Formula, Space group, Case, Functional, Result
MgY2ScC, P4/mmm, -, r2SCAN+rVV10, mean density of states in a window of roughly ±0.4 eV centred on E_F 0.835 states/eV per atom
tetragonal SrPtAl6, P4/mmm, "neutral Sr-site vacancy (V_Sr), periodic cell with 32 atoms", vdW-DF-C09, mean density of states in a window of roughly ±0.4 eV centred on E_F 0.323 states/eV per atom
orthorhombic CaPbCu4O6, Pmm2, periodic 1/1 multilayer, DFT-PBEsol, mean density of states in a window of roughly ±0.4 eV centred on E_F 0.314 states/eV per atom; arithmetic mean of the Voigt and Reuss shear moduli 24.28 GPa; Young's modulus (Voigt–Reuss–Hill average) 65.27 GPa; highest Gamma-point phonon wavenumber of the calculated cell 616.8 cm⁻¹; Poisson's ratio (Voigt–Reuss–Hill average) 0.344; v_L (polycrystal) 4.004 km/s
rhombohedral H6NiO3F3, R3m, -, DFT (r2SCAN), mean density of states in a window of roughly ±0.4 eV centred on E_F 0.196 states/eV per atom; spin polarization ratio near the Fermi energy 99.91 %; largest on-site spin moment 0.968 μ_B
BaRh3Ge2, P6/mmm, "La substituting for Ba, 1 in 6", hybrid DFT (HSE06), mean density of states in a window of roughly ±0.4 eV centred on E_F 0.261 states/eV per atom
monoclinic Ni3MoAl2B4, Cm, -, SOGGA, mean density of states in a window of roughly ±0.4 eV centred on E_F 0.327 states/eV per atom; mixing energy relative to Ni2AlB2 and Mo2AlB2 in the Cmmm structure 64.94 meV per atom
ZrTi3B2, P-1, -, r2SCAN+D3(BJ)-ATM, mean density of states in a window of roughly ±0.4 eV centred on E_F 0.681 states/eV per atom
orthorhombic Ba5Ag3, Fmmm, "Cu incorporated on the Ag sublattice (Cu_Ag) (10-fold site), 1 out of 12", hybrid DFT (HSE06), mean density of states in a window of roughly ±0.4 eV centred on E_F 0.794 states/eV per atom
Hf3Rh2In3, P31m, -, DFT-PBEsol, mean density of states in a window of roughly ±0.4 eV centred on E_F 0.461 states/eV per atom
orthorhombic Ba2In3Si, Amm2, -, DFT-PBEsol, mean density of states in a window of roughly ±0.4 eV centred on E_F 0.643 states/eV per atom; highest Gamma-point phonon wavenumber of the calculated cell 245.9 cm⁻¹
YHfZr6Cu4, I4mm, -, r2SCAN-L, mean density of states in a window of roughly ±0.4 eV centred on E_F 0.720 states/eV per atom
tetragonal Ca4PdAg, P4/mmm, -, DFT-PBEsol, mean density of states in a window of roughly ±0.4 eV centred on E_F 0.559 states/eV per atom